Computed values

formula  space group  system  theory  result
SrIn2P2  P63/mmc  P vacancy  r2SCAN+rVV10 with HSE06 band edges  emission width at 300 K (electron capture at charge 0) 0.29 eV
trizinc diantimonide (Zn3Sb2)  C2/m, #12  (001) surface plane, Zn-terminated, with Sb beneath  r2SCAN+rVV10  tensile surface stress averaged over directions 0.8 N/m